Calculated properties

[r²SCAN] ordered IrGe₀.₅Si₀.₅ (Pmn2₁): energy above hull = 34 meV/atom, cohesive energy = 6.22 eV/atom, states at Fermi level = 0.50 per eV per atom, unenhanced Sommerfeld coefficient = 2.34 mJ/(mol K²), density = 13.51 g/cm³, formation energy with spin-orbit coupling = -0.496 eV/atom
[r²SCAN] V₆FeSn (Pm3̄): energy above hull = 86 meV/atom, cohesive energy = 4.52 eV/atom, states at Fermi level = 0.94 per eV per atom, unenhanced Sommerfeld coefficient = 17.84 mJ/(mol K²), density = 7.17 g/cm³, formation energy with spin-orbit coupling = -0.031 eV/atom